At the r2SCAN meta-GGA level, orthorhombic LaOSe in Cmce (for T = 300 K) shows a phonon frequency below which 50% of the heat is carried for a grain size of 100 nm of 67 cm^-1 and a phonon frequency below which 90% of the heat is carried for a grain size of 100 nm of 316 cm^-1.

At the r2SCAN meta-GGA level, monoclinic Y₄N₂Se₂S in C2/m (for T = 600 K) shows a phonon frequency below which 50% of the heat is carried for a grain size of 100 nm of 79 cm^-1 and a phonon frequency below which 90% of the heat is carried for a grain size of 100 nm of 221 cm^-1.

At the r2SCAN meta-GGA level, tetragonal AgGaSiS₄ in I4̄ (for T = 300 K) shows a phonon frequency below which 50% of the heat is carried for a grain size of 100 nm of 44 cm^-1 and a phonon frequency below which 90% of the heat is carried for a grain size of 100 nm of 113 cm^-1.

According to r2SCAN meta-GGA, cubic LiZnN (lithium zinc nitride) in F4̄3m (for T = 300 K) has a phonon frequency below which 50% of the heat is carried for a grain size of 100 nm of 134 cm^-1 and a phonon frequency below which 90% of the heat is carried for a grain size of 100 nm of 214 cm^-1.

According to r²SCAN+U+rVV10, trigonal MnCr₂O₈ in P3̄ (for T = 600 K) has a phonon frequency below which 50% of the heat is carried for a grain size of 100 nm of 72 cm^-1 and a phonon frequency below which 90% of the heat is carried for a grain size of 100 nm of 318 cm^-1.

At the r²SCAN+rVV10 level, rhombohedral BiCuP₂Se₆ in R3̄ (for T = 300 K) shows a phonon frequency below which 50% of the heat is carried for a grain size of 100 nm of 31 cm^-1 and a phonon frequency below which 90% of the heat is carried for a grain size of 100 nm of 72 cm^-1.

According to r2SCAN meta-GGA, monoclinic K₂Cu₂ThS₄ in C2/m (for T = 300 K) has a phonon frequency below which 50% of the heat is carried for a grain size of 100 nm of 46 cm^-1 and a phonon frequency below which 90% of the heat is carried for a grain size of 100 nm of 107 cm^-1.

According to r2SCAN meta-GGA, rhombohedral La₂O₃ (lanthanum oxide) in R3̄c (for T = 600 K) has a phonon frequency below which 50% of the heat is carried for a grain size of 100 nm of 61 cm^-1 and a phonon frequency below which 90% of the heat is carried for a grain size of 100 nm of 160 cm^-1.

According to r²SCAN+U, SrMn6O11 in Cmc21 (at 600 K) has a phonon frequency below which 50% of the heat is carried for a grain size of 100 nm of 81 cm^-1 and a phonon frequency below which 90% of the heat is carried for a grain size of 100 nm of 304 cm^-1.

According to r2SCAN meta-GGA, trigonal Ba₃Sc₂MoO₉ in P3̄m1 (for T = 600 K) has a phonon frequency below which 50% of the heat is carried for a grain size of 100 nm of 85 cm^-1 and a phonon frequency below which 90% of the heat is carried for a grain size of 100 nm of 321 cm^-1.

According to r²SCAN+U, La4MnSi3O13 in P63 (at 600 K) has a phonon frequency below which 50% of the heat is carried for a grain size of 100 nm of 55 cm^-1 and a phonon frequency below which 90% of the heat is carried for a grain size of 100 nm of 392 cm^-1.

At the r²SCAN+U level, monoclinic Sr₂FePtO₆ in P2₁/c (for T = 600 K) shows a phonon frequency below which 50% of the heat is carried for a grain size of 100 nm of 65 cm^-1 and a phonon frequency below which 90% of the heat is carried for a grain size of 100 nm of 233 cm^-1.

According to r2SCAN meta-GGA, Cm6HfO12 in R-3 (at 300 K) has a phonon frequency below which 50% of the heat is carried for a grain size of 100 nm of 55 cm^-1 and a phonon frequency below which 90% of the heat is carried for a grain size of 100 nm of 127 cm^-1.

According to r²SCAN+U, monoclinic ZnMnSi₂O₆ in C2/c (for T = 300 K) has a phonon frequency below which 50% of the heat is carried for a grain size of 100 nm of 88 cm^-1 and a phonon frequency below which 90% of the heat is carried for a grain size of 100 nm of 357 cm^-1.

According to r²SCAN+U, cubic CaMo₂O₄ in Fd3̄m (for T = 600 K) has a phonon frequency below which 50% of the heat is carried for a grain size of 100 nm of 78 cm^-1 and a phonon frequency below which 90% of the heat is carried for a grain size of 100 nm of 206 cm^-1.

According to r²SCAN+U, tetragonal SrCrSi₄O₁₀ in P4/ncc (for T = 300 K) has a phonon frequency below which 90% of the heat is carried for a grain size of 100 nm of 536 cm^-1.